First-principles data

crystal & space group & theory & result \\
\hline
Ti3Ni12Al & P4/mmm & DFT (r2SCAN) & avg. Bader charge (Ti) 1.45 e; avg. Bader charge (Ni) -0.53 e; avg. Bader charge (Al) 2.01 e \\
BaNiRhP2 & I-4m2 & DFT (r2SCAN) & avg. Bader charge (Ba) 1.32 e; avg. Bader charge (Ni) 0.17 e; avg. Bader charge (Rh) -0.25 e; avg. Bader charge (P) -0.62 e \\
Li2FeGaO4 & P2/m & r2SCAN+U & avg. Bader charge (Li) 0.90 e; avg. Bader charge (Fe) 1.88 e; avg. Bader charge (Ga) 1.96 e; avg. Bader charge (O) -1.41 e \\
Ba2Fe2AlF11 & P3_2 & r2SCAN+U & avg. Bader charge (Ba) 1.77 e; avg. Bader charge (Fe) 1.58 e; avg. Bader charge (Al) 2.63 e; avg. Bader charge (F) -0.85 e \\
Ba(ClO3)2 & Fdd2 & DFT (r2SCAN) & avg. Bader charge (Ba) 1.74 e; avg. Bader charge (Cl) 2.22 e; avg. Bader charge (O) -1.03 e \\
BaC2O2N2 & R-3c & DFT (r2SCAN) & avg. Bader charge (Ba) 1.68 e; avg. Bader charge (C) 1.82 e; avg. Bader charge (O) -1.33 e; avg. Bader charge (N) -1.33 e \\
Ag2MgGaF7 weberite & - & DFT (r2SCAN) & avg. Bader charge (Ag) 0.81 e; avg. Bader charge (Mg) 1.80 e; avg. Bader charge (Ga) 2.21 e; avg. Bader charge (F) -0.80 e \\
Zr6RhIn & R-3 & DFT (r2SCAN) & avg. Bader charge (Zr) 0.65 e; avg. Bader charge (Rh) -2.47 e; avg. Bader charge (In) -1.42 e \\
Ag2FeGaO4 & P-3m1 & r2SCAN+U & avg. Bader charge (Ag) 0.53 e; avg. Bader charge (Fe) 1.92 e; avg. Bader charge (Ga) 1.99 e; avg. Bader charge (O) -1.24 e \\
CaAlSn & Pnma & DFT (r2SCAN) & avg. Bader charge (Ca) 1.33 e; avg. Bader charge (Al) 0.40 e; avg. Bader charge (Sn) -1.73 e \\
Ta4AlGe & P4/mcc & DFT (r2SCAN) & avg. Bader charge (Ta) 0.43 e; avg. Bader charge (Al) -0.37 e; avg. Bader charge (Ge) -1.36 e \\
Sc5GaAl4 & P4/mmm & DFT (r2SCAN) & avg. Bader charge (Sc) 1.30 e; avg. Bader charge (Ga) -1.42 e; avg. Bader charge (Al) -1.27 e \\
Y3Rh2IrSn3 & P-62m & DFT (r2SCAN) & avg. Bader charge (Y) 1.68 e; avg. Bader charge (Rh) -1.58 e; avg. Bader charge (Ir) -1.63 e; avg. Bader charge (Sn) -0.09 e \\
PbMnIn2Br6 & P21/c & r2SCAN+U+rVV10 & avg. Bader charge (Pb) 1.20 e; avg. Bader charge (Mn) 1.36 e; avg. Bader charge (In) 0.75 e; avg. Bader charge (Br) -0.68 e \\
Y10Si6B & P-31m & DFT (r2SCAN) & avg. Bader charge (Y) 1.56 e; avg. Bader charge (Si) -2.21 e; avg. Bader charge (B) -2.31 e \\
Rb3Hg2MnCl9 & P-3m1 & r2SCAN+U+rVV10 & avg. Bader charge (Rb) 0.89 e; avg. Bader charge (Hg) 0.97 e; avg. Bader charge (Mn) 1.47 e; avg. Bader charge (Cl) -0.68 e \\